Calculated properties

At the r²SCAN level, MnTlSe2 (R-3m) shows a density of 7.25 g/cm³, an energy above competing phases of -1 meV/atom, a cohesive energy of 3.26 eV/atom and a states at Fermi level of 0.32 per eV per atom. According to r²SCAN, YLuH3 (Fd-3m) has a density of 6.69 g/cm³, an energy above competing phases of 37 meV/atom, a cohesive energy of 3.76 eV/atom and a states at Fermi level of 0.34 per eV per atom. According to PBEsol, the (100) facet of Co4Fe (C2/m) (3.6 Å film) has a surface energy of 2.89 J/m². At the r²SCAN level, TaTiH3 (Cmmm) shows a density of 9.07 g/cm³, a cohesive energy of 4.27 eV/atom and a states at Fermi level of 0.194 per eV per atom.